Task: estimate the DFT (r2SCAN) result for PtSnTe [Pca21].
Answer: shear modulus 60.2 GPa, Young's modulus 152 GPa, Poisson ratio 0.26, density 10.5 g/cm³, hydrostatic bulk modulus 106 GPa and universal anisotropy index 0.21

Task: estimate the r2SCAN+rVV10 result for CsLaS₂ [R3̄m, rhombohedral].
Answer: shear modulus 22.7 GPa, Young's modulus 57.7 GPa, Poisson ratio 0.27, density 4.32 g/cm³, hydrostatic bulk modulus 41.7 GPa and universal anisotropy index 0.63

Q: What does DFT (r2SCAN) give for Sr3IrZn3 [C2/m]?
A: The shear modulus is 16.3 GPa, the Young's modulus is 42.5 GPa, the Poisson ratio is 0.30, the density is 5.72 g/cm³, the hydrostatic bulk modulus is 34.8 GPa and the universal anisotropy index is 0.48.

Task: estimate the r2SCAN+rVV10 result for C₄H₈Li₂O₈ [P1̄, triclinic].
Answer: shear modulus 14.1 GPa, Young's modulus 37.3 GPa, Poisson ratio 0.32, density 1.78 g/cm³, hydrostatic bulk modulus 31.4 GPa and universal anisotropy index 2.1

Task: estimate the DFT (r2SCAN) result for Mn₂TiGa [P4/mmm, tetragonal].
Answer: shear modulus 73.7 GPa, Young's modulus 180 GPa, Poisson ratio 0.22, density 6.95 g/cm³, hydrostatic bulk modulus 106 GPa and universal anisotropy index 0.96

Task: estimate the DFT (r2SCAN) result for Cd₄Be₃Si₃O₁₂Te [P4̄3n, cubic].
Answer: shear modulus 43.8 GPa, Young's modulus 117 GPa, Poisson ratio 0.34, density 4.61 g/cm³, hydrostatic bulk modulus 121 GPa and universal anisotropy index 0.18

Q: What does DFT (r2SCAN) give for ZnBeSe₂ [Cm, monoclinic]?
A: The shear modulus is 40.8 GPa, the Young's modulus is 103 GPa, the Poisson ratio is 0.26, the density is 4.87 g/cm³, the hydrostatic bulk modulus is 71.7 GPa and the universal anisotropy index is 0.53.

Task: estimate the DFT (r2SCAN) result for Zr6MoBi2 [P-62m].
Answer: shear modulus 43.8 GPa, Young's modulus 116 GPa, Poisson ratio 0.32, density 8.57 g/cm³, hydrostatic bulk modulus 105 GPa and universal anisotropy index 0.77

Q: What does r2SCAN+rVV10 give for Li₂MgSiSe₄ [Pmn2₁, orthorhombic]?
A: The shear modulus is 15 GPa and the Young's modulus is 40 GPa.

Task: estimate the DFT (r2SCAN) result for Ca₂Pd₆B [Fm3̄m, cubic].
Answer: shear modulus 48.3 GPa, Young's modulus 128 GPa, Poisson ratio 0.33, density 8.46 g/cm³, hydrostatic bulk modulus 125 GPa and universal anisotropy index 0.13

Task: estimate the DFT (r2SCAN) result for CoNi₂CuAl₄ [R3̄m, rhombohedral].
Answer: shear modulus 94.0 GPa, Young's modulus 237 GPa, Poisson ratio 0.26, density 6.04 g/cm³, hydrostatic bulk modulus 163 GPa and universal anisotropy index 1.1

Task: estimate the DFT (r2SCAN) result for Ba₃Au₄In₄ [Immm, orthorhombic].
Answer: shear modulus 20.4 GPa, Young's modulus 53.8 GPa, Poisson ratio 0.32, density 9.14 g/cm³, hydrostatic bulk modulus 49.9 GPa and universal anisotropy index 1.0